DFT results

According to r²SCAN+rVV10, C<sub>10</sub>H<sub>6</sub>O<sub>4</sub> (Fdd2) has a m<sub>e</sub>* (DOS) of 6.7 mₑ, a N<sub>c</sub> at 300 K of 4.4e+20 cm^-3, a CB1–CB2 separation of 0.00 eV, a valence-band hole effective mass of 7.4 mₑ, a hole density-of-states effective mass of 10 mₑ and an effective density of states in the valence band at 300 K of 8.4e+20 cm^-3. At the HSE level, ScZr4Al (Cmmm) shows a softest optical mode frequency at q = 0 (negative if unstable) of 105.5 1/cm. According to r²SCAN+rVV10, O<sub>3</sub>PtSr<sub>2</sub> (Ama2) has an average volume per atom of 15.9 Å3/atom. According to r²SCAN, cubic CaF<sub>3</sub>Rb (remark: has imaginary modes) has a frequency of the most unstable phonon mode of -54 1/cm, a maximum phonon frequency of 501 1/cm and a highest longitudinal-optic mode frequency at the Brillouin zone centre of 501 1/cm.